First-principles data

| crystal | space group | method | result |
|---|---|---|---|
| TiW₂Al | Fm3̄m | DFT-PBEsol | unit cell volume (Z = 4) 244.3 Å³; volume per atom 15.27 Å³ |
| diamminedichlorocadmium | C2/m | r2SCAN+D4 | cell volume (22 atoms) 263.3 Å³; volume per atom 11.97 Å³ |
| PtSbTe | P2₁3 | DFT-r2SCAN | volume of the unit cell 287.9 Å³; number of formula units Z 4 |
| CaPdSn₆ | Amm2 | DFT-r2SCAN | cell volume 413.0 Å³; number of atoms in the cell 16; volume per atom 25.81 Å³ |